DFT results

Task: estimate the DFT (PBEsol) result for SrTeSe2 (space group No. 99).
Answer: conventional cell volume 113.3 Å³, number of atoms in the cell 4 and volume per atom 28.32 Å³

Q: What does DFT (PBE) give for La2Pt2BiSb (space group P-4m2)?
A: The conventional cell volume (6 atoms) is 167.5 Å³ and the volume per atom is 27.92 Å³.

Q: What does r2SCAN+rVV10 give for PdBa2Rb6 (space group No. 164)?
A: The unit cell volume is 650.8 Å³ and the number of atoms in the cell is 9.

Q: What does mBEEF give for PtCu2In (space group I-4m2)?
A: The cell volume V is 115.3 Å³, the number of formula units Z is 2 and the volume per atom is 14.41 Å³.